Computed values

DFT (r2SCAN) gives BaAg6F12 (R-3m) a mean Bader effective charge Q$_{B}$ of Ag of 1.08 e, a mean Bader effective charge Q$_{B}$ of Ba of 1.73 e and a mean Bader effective charge Q$_{B}$ of F of -0.68 e.

r2SCAN+rVV10 gives BaAmCl6 (R-3) an effective valence band density of states (300 K) of 4.2e+20 cm⁻³, a spacing between the uppermost valence band and the next one of like spin of 0.22 eV and a separation of the valence-band edges of the two spin channels of 0.64 eV.

DFT (PBEsol) gives orthorhombic SrPbHf$_{2}$O$_{6}$ (Imm2) (+2% uniaxial deformation along [001], cell otherwise fixed) a calculated E$_{g}$ of 3.38 eV.

r2SCAN+rVV10 predicts that rhombohedral BaYS$_{2}$ (R$\bar{3}$m) has a mean Bader effective charge Q$_{B}$ of Ba of 1.23 e, a mean Bader effective charge Q$_{B}$ of Y of 1.88 e and a mean Bader effective charge Q$_{B}$ of S of -1.56 e.

hybrid DFT (HSE06) gives the (11-1) surface of Ba3Al2S6 (C2/c) (ending in BaS over S, from the bulk band edges) a surface ionization potential (IP) of 5.53 eV.

SevenNet-l3i5 (machine-learned potential) predicts that alpha-TiPd (-1.2% strain applied along the [100] axis) has a total energy per atom referenced to zero strain of 0.710 meV/atom and a longitudinal stress in uniaxial tension (+) or compression (−) of -1.210 GPa.

DFT (r2SCAN) gives La6Sn2CO (Fm-3m) a bulk modulus K of 70 GPa.

DFT (r2SCAN) predicts that recoil-free γ-ray resonance absorption by osmium-189 in rhombohedral K$_{3}$NaOsO$_{6}$ (R$\bar{3}$c) has a δ(Os) relative to the ¹⁸⁹Ir source of -2.84 mm/s.

SevenNet-l3i5 (machine-learned potential) predicts that RbCuSe (P-6m2) has an E$_{form}$ of -0.67 eV per atom.

PBEsol+DMFT predicts that tetragonal Fe$_{4}$CoMn$_{4}$ (I4/mmm) has a max. long-lived d moment (PM state) of 0.732 μ_B, a maximum equal-time d-shell moment of 2.164 μ_B and a mass enhancement factor of 1.859.

DFT (r2SCAN) gives monoclinic Y$_{6}$C$_{2}$AsSe$_{3}$ (C2/m) a worst-axis ρ$_{0λ}$ of 51.6 ×10⁻¹⁶ Ω m².

DFT (r2SCAN) predicts that trigonal CsNi$_{2}$S$_{3}$ (P$\bar{3}$m1) has a number of 5p electrons per cesium atom in filled states of 6.0, a band center ε_5p − E$_{VBM}$ of occupied Cs states of -8.83 eV, a number of 3d electrons per nickel atom in filled states of 8.7, a band center ε_3d − E$_{VBM}$ of occupied Ni states of -1.53 eV, a number of 3p electrons per sulfur atom in filled states of 4.7 and a band center ε_3p − E$_{VBM}$ of occupied S states of -3.24 eV.

DFT (r2SCAN) gives Cs2GeCl2F2 (Pnma) an electronic part of the relative permittivity at the r²SCAN level of 2.58.

MACE-MPA-0 (machine-learned potential) gives Mg3BeAs2O (P4/mmm) a lowest optical phonon frequency at Γ (imaginary shown as negative) of -251.4 cm⁻¹.

MS1 gives trigonal Ga$_{5}$InP$_{4}$Sb$_{2}$ (P3m1) an average volume per atom of 24.2 Å3/atom.

DFT (r2SCAN) gives FeB-type ZrSi an ω$_{p}$ (E ∥ a) of 2.9 eV, a plasma frequency along the b axis of 2.8 eV and a plasma energy along the c axis of 2.9 eV.